DFT (r2SCAN) predicts that Ag6Au2Ga (space group C2/m, monoclinic) has an electric field gradient V_zz at Ga of 3.97 ×10²¹ V/m², a η_Q(Ga) of 1, a magnitude of the Ga quadrupole coupling constant of 16.4 MHz and a highest pure quadrupole resonance frequency of gallium of 9.47 MHz.
r²SCAN+rVV10 gives Ti5Si4(100) grown on titanium dioxide (110) (P42/mnm) a shortest interfacial contact distance of 1.98 angstrom and an interface dipole of -1.22 eV.
DFT (r2SCAN) predicts that VNi14Al (space group P4/mmm) has a saturation magnetic polarisation J_s of 0.44 T and a DOS spin polarization at E_F of -76 %.
DFT-LDA gives a (0 0 1)-oriented surface of K2NiF4-type C2S (t_film = 17.4 Å) a surface electron affinity (EA) of 1.1 eV.